Simulation summary

orthorhombic TaW<sub>3</sub>Al<sub>12</sub> (Immm) by r²SCAN -> unit cell volume (Z = 2) 482.2 Å³